Computed values

Gd₂GeO₄(CO₃) (#2) by r2SCAN meta-GGA -> energy separation to the next conduction band of the same spin 0.00 eV, effective hole mass 6.6 m₀, valence band DOS mass 7.6 m₀, effective density of states at the valence band edge at room temperature 5.2e+20 per cm³, energy separation to the next valence band of the same spin 0.17 eV